Simulation summary

We ran r²SCAN+rVV10 on Na2Y2UTe6 in C2/m and found that its calculated minimum vertical gap between the valence and conduction bands is 0.76 eV and its calculated band gap with SOC is 0.54 eV.

We ran hybrid DFT (HSE06) on RbPdRhF6 in Imma and found that its calculated minimum vertical gap between the valence and conduction bands is 3.13 eV.

When MnSc2NpO8 in No. 65 is calculated with r²SCAN+U, the calculated minimum vertical gap between the valence and conduction bands is 1.78 eV and the calculated band gap with SOC is 1.60 eV.

When K3Bi3Ti4V2O18 in P2 is calculated with hybrid DFT (HSE06), the calculated minimum vertical gap between the valence and conduction bands is 3.53 eV.

When Bi4V2O11 in P2/c is calculated with DFT (r2SCAN), the calculated minimum vertical gap between the valence and conduction bands is 2.39 eV and the calculated band gap with SOC is 2.26 eV.

When TlBr5 in No. 8 is calculated with r²SCAN+rVV10, the calculated minimum vertical gap between the valence and conduction bands is 1.79 eV and the calculated band gap with SOC is 1.66 eV.

When K2AuSbCl6 in No. 1 is calculated with hybrid DFT (HSE06), the calculated minimum vertical gap between the valence and conduction bands is 3.95 eV, the calculated band gap with SOC is 3.64 eV and the calculated spin-orbit-corrected direct band-gap energy is 3.85 eV.

When PrInO3 in No. 62 is calculated with hybrid DFT (HSE06) (remark: 4f levels left out), the calculated minimum vertical gap between the valence and conduction bands is 4.21 eV.

We ran hybrid DFT (HSE06) on Ge2SiF8 in No. 12 and found that its calculated minimum vertical gap between the valence and conduction bands is 6.20 eV and its calculated band gap with SOC is 6.19 eV.

We ran r²SCAN+rVV10 on Rb2LiNpS4 in No. 10 and found that its calculated minimum vertical gap between the valence and conduction bands is 0.87 eV and its calculated band gap with SOC is 0.75 eV.

When Mg2CdZn2Te5 in No. 5 is calculated with hybrid DFT (HSE06), the calculated minimum vertical gap between the valence and conduction bands is 2.44 eV, the D_calc is 4.81 g cm⁻³ and the energy relative to competing phases is 10 meV atom⁻¹.

We ran hybrid DFT (HSE06) on C24H24N2O12 in P-1 and found that its calculated minimum vertical gap between the valence and conduction bands is 2.15 eV and its calculated band gap with SOC is 2.16 eV.

We ran hybrid DFT (HSE06) on BaPd2F8 in No. 12 and found that its calculated minimum vertical gap between the valence and conduction bands is 3.23 eV.

We ran hybrid DFT (HSE06) on Er(OH)3 in P63/m (remark: 4f levels left out) and found that its calculated minimum vertical gap between the valence and conduction bands is 5.51 eV.

We ran DFT (r2SCAN) on Mg3VS4 in Pm-3m and found that its calculated minimum vertical gap between the valence and conduction bands is 2.03 eV.

When Sr3AsN in No. 74 is calculated with hybrid DFT (HSE06), the calculated minimum vertical gap between the valence and conduction bands is 1.48 eV and the calculated band gap with SOC is 1.48 eV.

We ran hybrid DFT (HSE06) on KPrSiS4 in No. 4 (remark: 4f levels left out) and found that its calculated minimum vertical gap between the valence and conduction bands is 3.72 eV and its calculated band gap with SOC is 3.64 eV.

When K2Pb2O3 in No. 199 is calculated with hybrid DFT (HSE06), the calculated minimum vertical gap between the valence and conduction bands is 2.36 eV and the calculated band gap with SOC is 1.66 eV.

When KCdSeF in No. 186 is calculated with hybrid DFT (HSE06), the calculated minimum vertical gap between the valence and conduction bands is 2.57 eV, the calculated band gap with SOC is 2.45 eV and the calculated spin-orbit-corrected direct band-gap energy is 2.45 eV.

When MnVO4 in No. 74 is calculated with r²SCAN+U+rVV10, the calculated minimum vertical gap between the valence and conduction bands is 1.61 eV.

When Cs2TlI5 in No. 107 is calculated with hybrid DFT (HSE06), the calculated minimum vertical gap between the valence and conduction bands is 1.42 eV, the calculated band gap with SOC is 1.07 eV and the calculated spin-orbit-corrected direct band-gap energy is 1.15 eV.

When Cs3Y3PuSe8 in No. 166 is calculated with r²SCAN+rVV10, the calculated minimum vertical gap between the valence and conduction bands is 0.65 eV and the calculated band gap with SOC is 0.71 eV.

When CsCuRhCl6 in No. 5 is calculated with hybrid DFT (HSE06), the calculated minimum vertical gap between the valence and conduction bands is 2.44 eV.

When LiCuGeS3 in No. 11 is calculated with hybrid DFT (HSE06), the calculated minimum vertical gap between the valence and conduction bands is 1.12 eV and the calculated band gap with SOC is 1.12 eV.

When BaCr6S8 in No. 148 is calculated with DFT (r2SCAN), the calculated minimum vertical gap between the valence and conduction bands is 0.10 eV.

We ran DFT (r2SCAN) on Ag2FeSnS4 in No. 121 and found that its calculated minimum vertical gap between the valence and conduction bands is 0.74 eV and its calculated band gap with SOC is 0.67 eV.

When ordered Mg2.5Zn0.5N2 in No. 59 is calculated with hybrid DFT (HSE06), the calculated minimum vertical gap between the valence and conduction bands is 2.14 eV, the D_calc is 3.33 g cm⁻³ and the energy relative to competing phases is 101 meV atom⁻¹.

We ran hybrid DFT (HSE06) on LiBaTmCl6 in P-31c (remark: 4f levels left out) and found that its calculated minimum vertical gap between the valence and conduction bands is 6.94 eV.

We ran hybrid DFT (HSE06) on Cs2WO3(TeO3) in No. 198 and found that its calculated minimum vertical gap between the valence and conduction bands is 4.96 eV, its calculated band gap with SOC is 4.64 eV, its D_calc is 5.88 g cm⁻³ and its energy relative to competing phases is 90 meV atom⁻¹.

We ran hybrid DFT (HSE06) on Li6TeS2 in No. 139 and found that its calculated minimum vertical gap between the valence and conduction bands is 3.47 eV, its calculated band gap with SOC is 3.06 eV and its calculated spin-orbit-corrected direct band-gap energy is 3.22 eV.

When SrAs2O6 in P-31m is calculated with hybrid DFT (HSE06), the calculated minimum vertical gap between the valence and conduction bands is 5.95 eV.

When NaZn4As3 in No. 166 is calculated with hybrid DFT (HSE06), the calculated minimum vertical gap between the valence and conduction bands is 0.80 eV and the calculated band gap with SOC is 0.67 eV.